[r²SCAN+U+rVV10] K3MgMn2Cl9 (space group No. 164): theoretical minimum direct band gap = 4.82 eV
[DFT-LDA] Sr2ScO4 (space group No. 139) (remark: doubtful: the average over energy may be far from the value at the Fermi level itself, and can even change the other way): mean density of states in a window of roughly ±0.2 eV centred on EF = 1.211 states/eV per atom
[DFT (PBEsol)] YBi3O4Se2 (space group Amm2), -1% biaxial strain in the (001) plane: lowest optical-branch frequency at the BZ center (negative for an imaginary mode) = 72.12 cm^-1, average ε∞ = 10.47, long-wavelength refractive index n∞ averaged over polarisation directions = 3.236
[r²SCAN+rVV10] YInTe2 (space group P3m1): ⟨q_Bader⟩(Y) = 1.83 e, ⟨q_Bader⟩(In) = 0.54 e, ⟨q_Bader⟩(Te) = -1.19 e